DFT results

We ran GGA-PBEsol on BaAuSn [P63/mmc] (-0.75% biaxial strain in the (11-20) plane) and found that its lowest optical phonon at the zone centre (negative if imaginary) is 39.35 cm⁻¹.
We ran GGA-PBEsol on LaLuSi<sub>2</sub>O<sub>7</sub> [C2] (on the lattice of YLuSi2O7) and found that its lowest optical phonon at the zone centre (negative if imaginary) is 49.84 cm⁻¹, its mean electronic relative permittivity is 3.448 and its long-wavelength refractive index (mean over directions) is 1.857.